DFT results

PBEsol run on θ-alumina finished: hole effective mass (harmonic mean over directions) = 4.163 m0
PBEsol run on ordered In0.5Al0.5Sb [P-4m2], on the lattice of GaAlSb2 finished: hole effective mass (harmonic mean over directions) = 0.137 m0
PBE run on TiSiC2 [P63mc] finished: hole effective mass (harmonic mean over directions) = 0.647 m0
PBEsol run on cubic double perovskite barium magnesium tungstate (remark: doubtful) finished: hole effective mass (harmonic mean over directions) = 1.643 m0
GFN1-xTB (tight binding) run on 21R-SiC [R3m], +1.6% biaxial strain in the (10-10) plane finished: hole effective mass (harmonic mean over directions) = 0.987 m0 [lab value: SiC (6H, P63mc): hole mass 1 m_e (p-type, Hall measurements)]
revTPSS run on ordered Cd0.5Zn0.5Te [R3m], -3.6% biaxial strain in the (0001) plane finished: hole effective mass (harmonic mean over directions) = 0.198 m0
PBEsol run on ordered Mg0.75Cd0.25Te [P-43m] finished: hole effective mass (harmonic mean over directions) = 0.340 m0, GH = 12.05 GPa, Young's modulus E in the Hill approximation = 32.65 GPa, largest normal-mode wavenumber at the simulation cell's Brillouin-zone center = 267.3 cm⁻¹, mixing energy relative to CdTe and MgTe in the F-43m structure = 1.876 meV per atom, Poisson's ratio νH in the Hill approximation = 0.355
PBEsol run on cubic zinc sulfide, +2% uniaxial strain along [110], other dimensions held finished: hole effective mass (harmonic mean over directions) = 0.355 m0, strain energy Es = 2.257 meV per atom [lab value: unstrained ZnS (zincblende, F-43m): hole mass 0.59 m_e (300 K)]
revPBE+D3(BJ) run on Ca4SO3 [Pm-3m] finished: hole effective mass (harmonic mean over directions) = 0.752 m0, GH = 63.46 GPa, Young's modulus E in the Hill approximation = 153.1 GPa, Poisson's ratio νH in the Hill approximation = 0.206, polycrystalline longitudinal elastic wave velocity vl = 7.449 km s⁻¹, transverse wave speed cT in a polycrystalline solid = 4.533 km s⁻¹
r2SCAN run on potassium telluride [Fm-3m], -2% biaxial strain in the (001) plane (remark: doubtful) finished: hole effective mass (harmonic mean over directions) = 4.780 m0
revPBE run on HfSiC2 [P3m1], -1.6% biaxial strain in the (0001) plane finished: hole effective mass (harmonic mean over directions) = 0.543 m0, strain energy Es = 5.622 meV per atom, half-trace of the in-plane stress tensor (compression negative) = -4.204 GPa
r2SCAN+rVV10 run on tetragonal Cu2BaS2 (remark: doubtful) finished: hole effective mass (harmonic mean over directions) = 0.480 m0
r2SCAN run on SnZrMg2O6 [Fm-3m] (remark: doubtful) finished: hole effective mass (harmonic mean over directions) = 1.487 m0
PBEsol run on PbCd2S3 [I-4m2] (remark: doubtful) finished: hole effective mass (harmonic mean over directions) = 0.491 m0
r2SCAN+D3(BJ) run on ordered In0.25Ga0.75Se [P3m1] finished: hole effective mass (harmonic mean over directions) = 0.288 m0
TASK run on B1 barium selenide, -1.5% uniaxial strain along [110], other dimensions held finished: hole effective mass (harmonic mean over directions) = 0.636 m0